crystal; symmetry; theory; remark; K/μ; vl [km s⁻¹]; transverse elastic wave velocity vt [km s⁻¹]; average sound velocity [km s⁻¹]; Debye temp. [K]; amorphous limit of the lattice thermal conductivity [W/(m K)]
monoclinic La₄Bi₃Se; P2/c, monoclinic; r2SCAN+rVV10; metallic, and in good metals electrons carry most of the heat; 1.77; 3.63; 2.06; 2.29; 210; 0.41